Computed values

compound, symmetry, case, theory, result, expt.
orthorhombic Yb2RuB6, Pbam, -, r2SCAN, calculated band gap with SOC 0.00 eV, -
Zr(Te0.2405S0.7595)2, P-3m1, configurationally random alloy, HSE06, calculated band gap with SOC 0.80 eV; lowest direct bandgap E_g^dir at the computed k-points 1.63 eV, -
hexagonal gallium nitride (GaN), P6_3mc, -, dielectric-dependent hybrid r2SCAN, calculated band gap with SOC 3.71 eV, "GaN (hexagonal): band gap = 3.4 eV (298 K, direct, approximate)"
tetragonal AcPdSi3, I4mm, -, r2SCAN, calculated band gap with SOC 0.00 eV, -
triclinic PdAg2Au2, P-1, -, r2SCAN, calculated band gap with SOC 0.00 eV, -
monoclinic Au3GeP7, P2_1/m, -, r2SCAN, calculated band gap with SOC 0.00 eV, -
monoclinic La8GaSn2, C2/m, -, r2SCAN, calculated band gap with SOC 0.00 eV, -
tetragonal Ag2BiSbSe4, I-4m2, -, HSE06, calculated band gap with SOC 0.00 eV, -